| Crystal | Symmetry | Theory | Result |
|---|---|---|---|
| La2O6S | C2/c, no. 15 | DFT-r2SCAN | elastic constant (C46) -7.0 GPa |
| Na2Cs2B10O17 | C2/c, no. 15 | DFT-r2SCAN | elastic constant (C46) -11.5 GPa |
| AsP5 | Cm, no. 8 | r2SCAN+rVV10 | elastic constant (C44) 53.5 GPa; elastic constant (C55) 12.7 GPa; elastic constant (C66) 14.0 GPa; elastic constant (C15) 3.4 GPa; elastic constant (C25) 2.3 GPa; elastic constant (C35) 5.9 GPa |
| SnZr4 | Imma, no. 74 | DFT-r2SCAN | elastic constant (C11) 144 GPa; elastic constant (C12) 67.1 GPa; elastic constant (C13) 91.4 GPa; elastic constant (C22) 202 GPa; elastic constant (C23) 47.3 GPa; elastic constant (C33) 169 GPa |
| Nb3Cl7 | Cmce, no. 64 | DFT-r2SCAN | elastic constant (C44) 17.2 GPa; elastic constant (C55) 26.3 GPa; elastic constant (C66) 14.1 GPa |
| SnIrNb6 | Pm-3, no. 200 | DFT-r2SCAN | elastic constant (C11) 353 GPa; elastic constant (C12) 120 GPa; elastic constant (C44) 69.2 GPa |
| AuPdSr6Ba2 | Fm-3m, no. 225 | DFT-r2SCAN | elastic constant (C11) 35.4 GPa; elastic constant (C12) 10.5 GPa; elastic constant (C44) 9.9 GPa |
| Mn2MoNb3 | P4/mmm, no. 123 | DFT-r2SCAN | elastic constant (C11) 259 GPa; elastic constant (C12) 67.7 GPa; elastic constant (C13) 79.8 GPa; elastic constant (C33) 277 GPa; elastic constant (C44) 40.0 GPa; elastic constant (C66) 38.4 GPa |
| Y5GeSe5 | C2/m, no. 12 | r2SCAN+rVV10 | elastic constant (C44) 30.4 GPa; elastic constant (C55) 54.3 GPa; elastic constant (C66) 32.6 GPa; elastic constant (C15) -15.9 GPa; elastic constant (C25) 1.3 GPa; elastic constant (C35) 17.1 GPa |
| C10H6N2S2 | C2/c | r2SCAN+rVV10 | elastic constant (C44) 3.3 GPa; elastic constant (C55) 11.3 GPa; elastic constant (C66) 6.7 GPa; elastic constant (C15) -8.2 GPa; elastic constant (C25) 1.3 GPa; elastic constant (C35) -4.1 GPa |
| Hf7SiO16 | P1, no. 1 | DFT-r2SCAN | elastic constant (C44) 66.1 GPa; elastic constant (C55) 79.2 GPa; elastic constant (C66) 89.9 GPa; elastic constant (C14) -7.2 GPa; elastic constant (C15) -12.2 GPa; elastic constant (C16) -0.4 GPa |
| La2Ir4CuSb3 | P-4m2 | DFT-r2SCAN | elastic constant (C11) 214 GPa; elastic constant (C12) 94.2 GPa; elastic constant (C13) 127 GPa; elastic constant (C33) 219 GPa; elastic constant (C44) 52.8 GPa; elastic constant (C66) 46.2 GPa |